α-Al(100) on a half-Heusler TaRuSb(110) substrate, coincidence cell 2 was studied in r2SCAN+rVV10 with HSE06 band edges (remark: this method failed a lab check: a barrier's change between two metals on one substrate), where its electron barrier height equals 0.397 eV and its hole barrier height equals 0.850 eV.

tetragonal niobium arsenide (101) on an ε-GaSe(0001) substrate was studied in r2SCAN+rVV10 with HSE06 band edges (remark: this method failed a lab check: a barrier's change between two metals on one substrate), where its electron barrier height equals 0.45 eV and its hole barrier height equals 1.33 eV.

Within r2SCAN+rVV10 with HSE06 band edges, tetragonal tungsten disilicide (101) on an orthorhombic zinc germanium nitride (100) substrate (remark: this method failed a lab check: a barrier's change between two metals on one substrate) is found to have an electron barrier height of 1.23 eV and a hole barrier height of 2.04 eV.

Within r2SCAN+rVV10 with HSE06 band edges, P6/mmm YCu5(10-10) on Fd-3m Ge(100) (remark: this method failed a lab check: a barrier's change between two metals on one substrate) is found to have an electron barrier height of 0.62 eV and a hole barrier height of 0.05 eV.

Within r2SCAN with HSE06 band edges, NbRh on ZnO(10-10) (remark: this method failed its lab check) is found to have an electron barrier height of -0.41 eV and a hole barrier height of 2.91 eV.

Within r2SCAN+rVV10 with HSE06 band edges, orthorhombic scandium monosilicide (001) on a tetragonal tellurium dioxide (100) substrate (remark: this method failed a lab check: a barrier's change between two metals on one substrate) is found to have an electron barrier height of 0.983 eV and a hole barrier height of 3.14 eV.

Within r2SCAN+rVV10 with HSE06 band edges, cubic TiRu(100) on an orthorhombic Ba2PdF6(100) substrate (remark: this method failed a lab check: a barrier's change between two metals on one substrate) is found to have an electron barrier height of 1.30 eV and a hole barrier height of 2.73 eV.

Within r2SCAN with HSE06 band edges, the thulium/6H-SiC(000-1) interface (remark: this method failed its lab check; 4f levels left out) is found to have an electron barrier height of 1.96 eV and a hole barrier height of 0.95 eV.

the vanadium digermanide/InAlAs2(001) interface was studied in r2SCAN with HSE06 band edges (remark: this method failed its lab check), where its electron barrier height equals 0.52 eV and its hole barrier height equals 0.84 eV.

the lanthanum(111)/orthorhombic perovskite-structured strontium hafnate (001) interface was studied in r2SCAN+rVV10 with HSE06 band edges, where its electron barrier height equals 0.99 eV.

Within r2SCAN, B_Si at the C49-TiSi2(021)/Si(110) interface (1.19×10¹⁴/cm²) (remark: an idealized interface; this method failed its lab check) is found to have an electron injection barrier at the contact of 0.69 eV and a φ_B,p of 0.09 eV.

the tungsten digermanide/CdZnTe2(001) interface was studied in r2SCAN with HSE06 band edges (remark: this method failed a lab check: a barrier's change between two contacts on one III–V crystal; this method failed a lab check: a barrier's change between two nitrides or other such compounds on Si or Ge), where its electron barrier height equals 0.57 eV and its hole barrier height equals 0.91 eV.

fcc copper(111) on a monoclinic zirconium triselenide (001) substrate was studied in r2SCAN+rVV10 with HSE06 band edges (remark: this method failed a lab check: a barrier's change between two metals on one substrate), where its electron barrier height equals 0.117 eV and its hole barrier height equals 0.830 eV.

Within r2SCAN with HSE06 band edges, the yttrium arsenide/β-Ga2O3(001) interface (remark: this method failed its lab check) is found to have an electron barrier height of 0.59 eV and a hole barrier height of 3.59 eV.

Within r2SCAN+rVV10 with HSE06 band edges, fcc cobalt(100) on a tetragonal tin monoxide (001) substrate (remark: this method failed a lab check: a barrier's change between two metals on one substrate) is found to have an electron barrier height of -0.19 eV and a hole barrier height of 0.43 eV.

NaCl-type erbium arsenide (100) on a cubic indium arsenide (100) substrate was studied in r2SCAN+rVV10 with HSE06 band edges (remark: this method failed a lab check: a barrier's change between two metals on one substrate; 4f levels left out), where its electron barrier height equals -0.05 eV and its hole barrier height equals 0.34 eV.